## non-crystalline C$_{0.74}$H$_{0.26}$ (2.023 g/cc)
r2SCAN+rVV10 results
remark: a learned potential made the glass
Young's modulus: 170.017 GPa
mean coordination: 3.191
mean bond length: 1.438 Å
formation energy: 0.300 eV/atom
pressure: 5.026 GPa

## non-crystalline Si$_{0.81}$H$_{0.19}$ (2.291 g/cc)
r2SCAN+rVV10 results
remark: a learned potential made the glass
Young's modulus: 99.472 GPa
mean bond length: 2.329 Å
formation energy: 0.247 eV/atom
pressure: 4.045 GPa

## trigonal Ba-Ni-Cu compound Ba$_{2}$Ni$_{2}$Cu [P-3m1]
r2SCAN results
Young's modulus: 28 GPa

## amorphous Si61N25H14 at 2.332 g/cm³
r2SCAN+rVV10 results
remark: a learned potential made the glass
Young's modulus: 120 GPa
mean coordination: 3.67
mean bond length: 2.071 Å
formation energy: -0.301 eV/atom
pressure: -1.4 GPa